DFT results

formula, symmetry, functional, result
LaPuCd2As2O2, P4mm, DFT-r2SCAN, cohesive energy 4.46 eV/atom; density 8.07 g/cm³; formation energy with spin-orbit coupling -1.854 eV/atom
Sr6PN2, R-3, r2SCAN+rVV10, cohesive energy 3.48 eV/atom; density 3.31 g/cm³
Rb2LiNpCl6, Fm-3m, r2SCAN+rVV10, cohesive energy 3.94 eV/atom; density 3.67 g/cm³; formation energy with spin-orbit coupling -2.315 eV/atom
CuMgPuSe3, P21/m, DFT-r2SCAN, cohesive energy 4.07 eV/atom; density 7.09 g/cm³; formation energy with spin-orbit coupling -1.310 eV/atom